Task: estimate the DFT-r2SCAN result for AlTlAgCuS4 (I-4).
Answer: volume of the conventional unit cell (Z = 2) 346.9 Å³

Q: What does SevenNet-0 (machine-learned potential) give for SbGaN2 (P3m1)?
A: The cell volume V is 68.38 Å³ and the number of formula units Z is 1.